Calculated properties

Task: estimate the r2SCAN0 result for KF (Fm-3m).
Answer: cell volume V 148.6 Å³, number of atoms in the cell 8 and volume per atom 18.58 Å³

Task: estimate the DFT-r2SCAN result for FeCaPN (P4/nmm).
Answer: unit cell volume 107.5 Å³ and number of formula units Z 2

Q: What does rev-vdW-DF2 give for Sn3CuSr2 (Cm)?
A: The volume of the unit cell (12 atoms) is 343.6 Å³.

Task: estimate the rVV10 result for GeSn2Se6 (C2/m).
Answer: cell volume V 464.9 Å³ and number of atoms in the cell 18

Task: estimate the MACE-MPA-0+D3(BJ) (machine-learned potential) result for SnLi2K2Te4 (Fmm2).
Answer: unit-cell volume 1111 Å³ and number of atoms in the cell 36

Q: What does DFT-r2SCAN give for Fe5Y2Li3Te10 (C2/m)?
A: The cell volume V is 1003 Å³, the number of formula units Z is 2 and the volume per atom is 25.07 Å³.

Task: estimate the r2SCAN+U+rVV10 result for BiNi2AlO6 (R3).
Answer: cell volume (hexagonal axes) 313.2 Å³ and number of atoms in the cell 30

Q: What does r2SCAN+U give for RhMnO3 (R3)?
A: The unit cell volume (hexagonal axes, 30 atoms) is 313.2 Å³ and the volume per atom is 10.44 Å³.

Q: What does rev-vdW-DF2 give for BaK3Se2Br (P4/mmm)?
A: The cell volume is 287.0 Å³ and the number of atoms in the cell is 7.

Q: What does DFT-PBEsol give for cobalt monosilicide (P63/mmc)?
A: The conventional cell volume is 48.11 Å³ and the number of atoms in the cell is 4.

Task: estimate the rVV10 result for NdOI (P4/nmm).
Answer: volume of the conventional unit cell (6 atoms) 152.7 Å³

Task: estimate the DFT-r2SCAN result for AlZn3Sr3 (Cmcm).
Answer: volume of the unit cell (Z = 4) 769.7 Å³ and volume per atom 27.49 Å³

Q: What does PET-OMat-S (machine-learned potential) give for ZnNiAgLa (R3m)?
A: The cell volume (hexagonal axes) is 247.5 Å³ and the number of atoms in the cell is 12.

Task: estimate the DFT-HSE06 result for spinel cadmium thioaluminate.
Answer: unit-cell volume 1090 Å³ and number of formula units Z 8

Task: estimate the DFT-HSE06 result for Al6Ti (C2/m).
Answer: cell volume 229.8 Å³ and number of atoms in the cell 14

Task: estimate the MACE-MPA-0 (machine-learned potential) result for SnGe3STe3 (Pm).
Answer: cell volume V 224.8 Å³ and number of formula units Z 1

Task: estimate the HISS result for Sn2Co4CuMn (P4/mmm) (remark: doubtful: it relaxed to a cell whose proportions differ from the given one's by over 8%).
Answer: volume of the conventional unit cell 240.2 Å³ and number of formula units Z 2

Q: What does DFT-r2SCAN give for RuCoCaGe2 (I-4m2)?
A: The cell volume is 171.1 Å³ and the number of formula units Z is 2.

Task: estimate the r2SCAN+D3(BJ) result for CuLuO2 (P63/mmc).
Answer: volume of the unit cell 114.6 Å³ and number of atoms in the cell 8

Task: estimate the DFT-PBEsol result for Sn2PbCdTe4 (Cmmm).
Answer: volume of the conventional unit cell (16 atoms) 484.9 Å³ and volume per atom 30.31 Å³

Task: estimate the DFT-HSE06 result for Sn2Zr (Fddd).
Answer: unit cell volume 1220 Å³ and number of formula units Z 16

Task: estimate the DFT-r2SCAN result for HfPdPb (Pnma).
Answer: volume of the conventional unit cell 253.3 Å³, number of atoms in the cell 12 and volume per atom 21.10 Å³

Task: estimate the B3LYP result for ZnK2MgH2F4 (I4/mmm).
Answer: cell volume V 276.9 Å³ and number of atoms in the cell 20

Q: What does DFT-r2SCAN give for In4ScYN6 (C2/m)?
A: The unit cell volume (24 atoms) is 307.7 Å³ and the volume per atom is 12.82 Å³.

Task: estimate the MACE-MPA-0 (machine-learned potential) result for HfNb4N5 (I4/mmm).
Answer: unit-cell volume (Z = 2) 223.9 Å³ and volume per atom 11.20 Å³

Task: estimate the r2SCAN+rVV10 result for ScSbSe2 (P-1).
Answer: unit cell volume 1924 Å³ and number of formula units Z 18

Q: What does DFT-r2SCAN give for MnKH3 (Pm-3m)?
A: The volume of the conventional unit cell is 61.70 Å³, the number of formula units Z is 1 and the volume per atom is 12.34 Å³.

Q: What does MACE-MPA-0 (machine-learned potential) give for In3BP4 (P-4m2)?
A: The volume of the conventional unit cell (Z = 1) is 180.0 Å³.

Q: What does DFT-r2SCAN give for AlBa3O5 (I4/mcm)?
A: The conventional cell volume is 609.5 Å³ and the number of formula units Z is 4.

Task: estimate the DFT-PBEsol result for Ag2Pd5Sb (I4/mmm).
Answer: unit cell volume 250.6 Å³, number of formula units Z 2 and volume per atom 15.66 Å³

Q: What does r2SCAN+rVV10 give for SnP2O6 (Pbca)?
A: The volume of the conventional unit cell is 1079 Å³, the number of formula units Z is 8 and the volume per atom is 14.99 Å³.

Task: estimate the r2SCAN+U result for Ti4Cr3Li11O18 (C2/m).
Answer: unit cell volume 635.0 Å³ and number of atoms in the cell 72